Calculated properties

* AlV3O9 (C2/c): r2SCAN+U cell volume V (Z = 4) 756.6 Å³
* NiGa2 (Fm-3m): r2SCAN cell volume V 178.1 Å³, number of atoms in the cell 12
* Al₄Ga₂P₅As (Cm): GFN1-xTB (tight binding) cell volume V (24 atoms) 523.2 Å³, volume per atom 21.80 Å³
* YLaIn₄ (F-43m): HSE06 cell volume V 630.4 Å³, number of formula units Z 4, volume per atom 26.26 Å³
* GaInAsP₃ (P3m1): PBEsol cell volume V 134.3 Å³, number of formula units Z 1, volume per atom 22.39 Å³
* CsRbSe (F-43m): r2SCAN cell volume V (12 atoms) 565.6 Å³
* Mo₃WSeS₅Te₂ (Pm): PBE+D3(BJ) cell volume V 233.5 Å³, number of atoms in the cell 12, volume per atom 19.46 Å³
* InLuRb₂Br₆ (P2₁/c): r2SCAN+rVV10 cell volume V 715.6 Å³, number of formula units Z 2, volume per atom 35.78 Å³
* Sn₂BaCaO₆ (P4/mmm): rigid-ion Morse (force field) cell volume V 134.8 Å³, number of formula units Z 1
* CdCu₂SiSe₂Te₂ (Fmm2): r2SCAN cell volume V (32 atoms) 804.7 Å³, volume per atom 25.15 Å³
* LuTa7O19 (P-6c2): r2SCANh cell volume V (Z = 2) 657.7 Å³
* SnZnP₄O₁₂ (C2/c): r2SCAN cell volume V 982.1 Å³, number of formula units Z 4